Simulation summary

rSCAN run on hexagonal zirconium nitride (P63/mmc) finished: cell volume = 47.80 Å³, number of atoms in the cell = 4, volume per atom = 11.95 Å³
r²SCAN run on orthorhombic AgLaS3Sr (Pnma) finished: cell volume = 575.3 Å³, number of atoms in the cell = 24
r²SCAN run on La2GaAs (Cmcm) finished: cell volume (Z = 4) = 475.4 Å³
MS2 run on cubic gold (Fm-3m) finished: cell volume (4 atoms) = 68.74 Å³
HSE06+D3 run on rhombohedral Bi4S3Te3 (R3m) finished: cell volume (hexagonal axes) = 848.1 Å³, number of formula units Z = 3
r2SCAN+rVV10 run on orthorhombic rubidium cadmium bromide (Pnma) finished: cell volume = 615.0 Å³, number of formula units Z = 4
GGA-PBEsol run on trigonal Hg2MgTe4Zn (P3m1) finished: cell volume = 260.4 Å³, number of formula units Z = 1
r²SCAN run on Pr2ZrIr (P4/nmm) finished: cell volume = 225.9 Å³, number of formula units Z = 2, volume per atom = 28.24 Å³
GGA-PBEsol run on hexagonal N2TaZr (P-6m2) finished: cell volume (Z = 1) = 44.19 Å³
r²SCAN run on orthorhombic Co2Pd3Pt3 (Fmmm) (remark: not the ground state) finished: cell volume = 458.0 Å³, number of atoms in the cell = 32, volume per atom = 14.31 Å³
r²SCAN run on rhombohedral Pb3S3SeZn (R3m) finished: cell volume (hexagonal axes) = 586.1 Å³, number of atoms in the cell = 24
GGA-PBEsol run on monoclinic CrF8Sc2 (C2/m) finished: cell volume (22 atoms) = 276.8 Å³
HSE run on rhombohedral MoNbP3V (R3) finished: cell volume (hexagonal axes) = 256.5 Å³, number of atoms in the cell = 18
SevenNet-l3i5 (machine-learned potential) run on monoclinic Cd2Cs2S4Sr (C2/m) finished: cell volume (Z = 2) = 569.4 Å³
r²SCAN run on tetragonal Ce10Co2Si5 (I422) finished: cell volume (34 atoms) = 821.4 Å³
HSE run on vacancy-ordered double perovskite rubidium hexachloroplatinate (Fm-3m) finished: cell volume = 1043 Å³, number of atoms in the cell = 36, volume per atom = 28.96 Å³
r²SCAN run on trigonal Pb5S4Se2Sn (P-3m1) finished: cell volume = 326.7 Å³, number of atoms in the cell = 12
revTPSS run on fcc rhodium finished: cell volume (4 atoms) = 54.71 Å³
MACE-MPA-0 (machine-learned potential) run on trigonal Ba2Bi3KO9 (P-3m1) finished: cell volume (Z = 1) = 250.0 Å³, volume per atom = 16.67 Å³
r²SCAN run on ZrWAl (Imma) finished: cell volume (Z = 4) = 215.5 Å³, volume per atom = 17.96 Å³
LAK run on Y3PdAg2 (P-3m1) finished: cell volume = 146.6 Å³, number of formula units Z = 1
r²SCAN run on hexagonal AgI4Na2 (P63/mmc) finished: cell volume = 515.8 Å³, number of atoms in the cell = 14
LAK run on orthorhombic cesium nitrite (Amm2) finished: cell volume = 159.6 Å³, number of atoms in the cell = 8
r²SCAN run on monoclinic CuLu2PS2 (C2) finished: cell volume = 1461 Å³, number of formula units Z = 12
r²SCAN run on orthorhombic O5SrTi2 (Cmcm) finished: cell volume = 390.4 Å³, number of formula units Z = 4
r²SCAN run on monoclinic B17Ba2CNa (Cm) finished: cell volume (42 atoms) = 446.0 Å³
HISS run on orthorhombic Ge6K (Cmcm) finished: cell volume (28 atoms) = 637.4 Å³, volume per atom = 22.77 Å³
r2SCAN+rVV10 run on tetragonal AuBr6Cs2Cu (I4/mmm) finished: cell volume (Z = 2) = 627.8 Å³, volume per atom = 31.39 Å³
MACE-MPA-0 (machine-learned potential) run on rhombohedral Ir2NiPd (R-3m) finished: cell volume (hexagonal axes, 12 atoms) = 165.7 Å³
r²SCAN run on orthorhombic Au3Fe (Pmmn) finished: cell volume (Z = 2) = 131.8 Å³
r²SCAN run on La17ScZn17GeSi18 (Pmm2) finished: cell volume (Z = 1) = 1204 Å³
r2SCAN+rVV10 run on Nd10Bi3Te3 (P-62m) finished: cell volume (Z = 1) = 489.1 Å³, volume per atom = 30.57 Å³